DFT results

According to r²SCAN, Na7Sn2I11 [C2/m] has a unit-cell volume (40 atoms) of 1505 Å³.
At the GGA-PBE level, SnZnMg [F-43m] shows a unit cell volume of 289.9 Å³ and a number of formula units Z of 4.
According to r2SCAN+U, Ni2AgSeO6 [P1] has a volume of the unit cell (10 atoms) of 105.9 Å³ and a volume per atom of 10.59 Å³.
At the vdW-DF-cx level, Cs2TlAgBr6 [Fm-3m] shows a conventional cell volume of 1352 Å³ and a number of formula units Z of 4.
At the PET-OMat-S (machine-learned potential) level, ordered AlAs0.5P0.5 [R3m] shows a conventional cell volume (hexagonal axes) of 265.9 Å³ and a number of atoms in the cell of 12.
At the r²SCAN level, Hf5B2 [C2/m] shows a unit cell volume of 477.1 Å³, a number of formula units Z of 4 and a volume per atom of 17.04 Å³.
At the GGA-PBEsol level, Ni4YbAs2 [P42/mnm] shows a unit cell volume (14 atoms) of 188.6 Å³ and a volume per atom of 13.47 Å³.
At the PET-OMat-S (machine-learned potential) level, Sn2In4Au3 [P-3m1] shows a cell volume V (9 atoms) of 227.0 Å³.
At the GGA-PBEsol level, PdLi2NaH3 [P4/mmm] shows a unit cell volume (Z = 1) of 75.67 Å³.
At the r2SCAN+rVV10 level, La2SbTe [R-3m] shows a cell volume (hexagonal axes) of 411.6 Å³ and a number of formula units Z of 3.
According to r2SCAN+rVV10, V2CsSe2 [I4/mmm] has a volume of the unit cell of 231.6 Å³ and a number of atoms in the cell of 10.
At the r2SCAN+rVV10 level, GeSSe [Pm] shows a unit cell volume (Z = 4) of 256.3 Å³ and a volume per atom of 21.36 Å³.
According to PET-OMAD-S (machine-learned potential), AlBNP [P3m1] has a unit cell volume of 45.66 Å³ and a number of formula units Z of 1.
At the r2SCAN+U level, Fe2Zn7O10 [R3m] shows a volume of the conventional unit cell (hexagonal axes) of 657.2 Å³, a number of formula units Z of 3 and a volume per atom of 11.53 Å³.
At the r²SCAN level, CoLi2N [P6/mmm] shows a unit-cell volume of 43.36 Å³, a number of formula units Z of 1 and a volume per atom of 10.84 Å³.
At the GGA-PBEsol level, Ni4Y2Si2AsP [Amm2] shows a conventional cell volume of 289.9 Å³ and a number of formula units Z of 2.